Computed values

Sn2MoO6 in P321 by r2SCAN+U → nearest neighbours (Mo–O) 2.02 Å, nearest neighbours (Sn–O) 2.04 Å
Fe2Pt3Au in P4/mmm by r2SCAN → nearest neighbours (Fe–Pt) 2.63 Å, nearest neighbours (Au–Au) 2.77 Å